1. Ti4Pt4In2BiSb (space group I-4): AM05 formation energy referenced to the I-42d phases of Ti2Pt2InSb and Ti2Pt2InBi 0.754 meV/atom